Simulation summary

Compound; Symmetry; Functional; Result
Ca3MgNi14; R3m, rhombohedral; r2SCAN; "magnetisation 0.30 T; spin polarisation at Fermi level -55 %"
InTa4Te4Se4; F-43m, cubic; r2SCAN+rVV10; magnetisation 0.034 T
Cr6C3N; R3, rhombohedral; r2SCAN; "magnetisation 0.36 T; spin polarisation at Fermi level -13 %"
Rb4La3NpSe8; R-3m, rhombohedral; r2SCAN+rVV10; magnetisation 0.088 T